Simulation summary

compound  symmetry  functional  result
Cu3AgCd2Si2O4Te4  C2  PBEsol  energy of formation -0.66 eV/atom
Co₄Y₃Ge₄  Immm  r2SCAN  electrons per atom (filled shells, Y 4d) 2.1; band centre from the Fermi level (filled shells, Y 4d) -2.54 eV; electrons per atom (filled shells, Co 3d) 7.9; band centre from the Fermi level (filled shells, Co 3d) -1.77 eV; electrons per atom (filled shells, Ge 4s) 1.4; band centre from the Fermi level (filled shells, Ge 4s) -9.19 eV
LaPt2In  P63/mmc  r2SCAN  permittivity at 633 nm (ε1) -4.1; permittivity at 633 nm (ε2) 11
RuBiSr₂O₆  P2₁/c  r2SCAN  field gradient Vzz (Sr) -4.87 ×10²¹ V/m²; field gradient's asymmetry (Sr) 0.08; quadrupole coupling size (Sr) 35.9 MHz; highest NQR line (Sr) 5.99 MHz; field gradient Vzz (Bi) -4.23 ×10²¹ V/m²; field gradient's asymmetry (Bi) 0.35